We ran DFT-r2SCAN on YVOSe2 in C2/m and found that its magnetization M is 0.40 μ_B/atom.
When Ba3Sc2O5S in P4/mmm is calculated with DFT-r2SCAN, the S quadrupolar coupling constant CQ (absolute value) is 5.88 MHz and the highest nuclear quadrupole resonance frequency of sulfur is 2.94 MHz.